Calculated properties

SnGeSi$_6$O$_{16}$ in #12; PBEsol; unit-cell volume (48 atoms): 413.6 Å³
Pt$_3$GaB in #155; r2SCAN; unit-cell volume (hexagonal axes, Z = 6): 439.8 Å³
Zn$_4$ZrSb$_2$As$_2$ in #123; PET-OMAD-S (machine-learned potential); unit-cell volume: 195.7 Å³; number of atoms in the cell: 9
Sr$_2$CuTl$_2$O$_6$ in #64; PBEsol; unit-cell volume (Z = 4): 630.8 Å³
TiNiPt2AlGa in Amm2; MACE-MPA-0 (machine-learned potential); unit-cell volume (12 atoms): 172.7 Å³
In$_2$Ga$_3$P$_4$As in #8; r2SCAN; unit-cell volume: 456.1 Å³; number of formula units Z: 2
Mg$_2$NiO$_3$ in #194; r2SCAN+U; unit-cell volume (24 atoms): 222.5 Å³; volume per atom: 9.270 Å³
Ir$_2$NiSi$_6$ in #139; PET-OMat-S (machine-learned potential); unit-cell volume: 267.2 Å³; number of atoms in the cell: 18; volume per atom: 14.85 Å³
NbCuSn in #194; r2SCAN-L; unit-cell volume: 102.8 Å³; number of atoms in the cell: 6
CsLu$_3$F$_{10}$ in #187; r2SCAN; unit-cell volume: 237.0 Å³; number of formula units Z: 1; volume per atom: 16.93 Å³
BaO$_4$ in #15; SevenNet-l3i5 (machine-learned potential) (remark: doubtful: it relaxed to a cell whose proportions differ from the given one's by over 8%); unit-cell volume (Z = 4): 309.0 Å³; volume per atom: 15.45 Å³
Hf$_3$InB in #221; optB88-vdW; unit-cell volume: 97.29 Å³; number of atoms in the cell: 5; volume per atom: 19.46 Å³
VIrSn in #216; PET-OMat-S (machine-learned potential); unit-cell volume: 226.5 Å³; number of atoms in the cell: 12
In$_5$AlP$_6$ in #156; GFN1-xTB (tight binding); unit-cell volume (12 atoms): 308.3 Å³
KMgP in #129; LAK; unit-cell volume (Z = 2): 147.4 Å³
B1 ZnO; r2SCAN+rVV10; unit-cell volume: 77.04 Å³; number of formula units Z: 4